Ba2PdAu3Zn4 (P-4m2), neutral Au vacancy (5-fold site), 30-atom cell, from the pure elements by BEEF-vdW (remark: doubtful: it includes the strain energy of another functional's geometry) -> ΔE<sub>f</sub> 1.22 eV